Compound  Symmetry  Theory  Result
cubic AlS  Fm-3m  PBEsol  unit cell volume 134.9 Å³; number of formula units Z 4; volume per atom 16.86 Å³
In3GaTeSe3  Pm  PET-MAD-S 1.6+D3(BJ) (machine-learned potential)  unit cell volume 235.1 Å³; number of atoms in the cell 8
anatase-type ZrO2  -  rigid-ion Morse (force field)  unit cell volume 171.0 Å³; number of atoms in the cell 12
tetragonal Ti5CrSb2  I4/mcm  r2SCAN  unit cell volume 567.4 Å³; number of formula units Z 4
cubic IrAsSe  P213  MS2  unit cell volume (Z = 4) 209.2 Å³
trigonal BaPbSb2(PO4)4(P2O7)  P3  r2SCAN+rVV10  unit cell volume 429.3 Å³; number of atoms in the cell 33
Li2CoFe3O6  P1  r2SCAN+U  unit cell volume (Z = 1) 111.4 Å³
Be5MgS4Te2  P3m1  MACE-MPA-0 (machine-learned potential)  unit cell volume 225.7 Å³; number of formula units Z 1
tetragonal Sr3Ca2Bi2O2  P-4m2  PBEsol  unit cell volume (Z = 1) 236.9 Å³; volume per atom 26.32 Å³
monoclinic Sr2In3N2  P21/m  r2SCAN  unit cell volume (14 atoms) 309.7 Å³
cubic U4PdPt3Au16  P-43m  PBEsol  unit cell volume (Z = 1) 443.8 Å³; volume per atom 18.49 Å³
orthorhombic Ca3TaN3  Cmcm  r2SCAN  unit cell volume 477.7 Å³; number of atoms in the cell 28
FePt3  R-3m  EAM (force field)  unit cell volume (hexagonal axes, 12 atoms) 167.1 Å³
TaNbRu4Rh2  P4/mmm  PET-OMat-S (machine-learned potential)  unit cell volume 118.3 Å³; number of formula units Z 1; volume per atom 14.79 Å³
tetragonal Zn3Ir  I4/mmm  HSEsol  unit cell volume 107.2 Å³; number of formula units Z 2; volume per atom 13.40 Å³
cubic CaTiO3  Pm-3m  PBE  unit cell volume 58.82 Å³; number of formula units Z 1
orthorhombic PbSiGe2  Pmm2  PBEsol  unit cell volume (Z = 1) 104.0 Å³
monoclinic Ag2CdGeTe2Se2  C2  r2SCAN+rVV10  unit cell volume 461.1 Å³; number of atoms in the cell 16
orthorhombic AlGa4N3O3  Pmm2  r2SCAN50  unit cell volume (Z = 1) 129.2 Å³; volume per atom 11.74 Å³
hexagonal Y5CoSn3  P63/mcm  PBE  unit cell volume 471.8 Å³; number of atoms in the cell 18
trigonal GeSi3C4  P3m1  PBEsol  unit cell volume 85.79 Å³; number of formula units Z 1
Ga2SbP  I-42d  r2SCAN  unit cell volume 386.1 Å³; number of formula units Z 4
tetragonal MgPd8  I4/mmm  EAM (force field)  unit cell volume 275.4 Å³; number of atoms in the cell 18; volume per atom 15.30 Å³
tetragonal BaLaAlTiO6  P4mm  r2SCAN  unit cell volume 118.8 Å³; number of formula units Z 1; volume per atom 11.88 Å³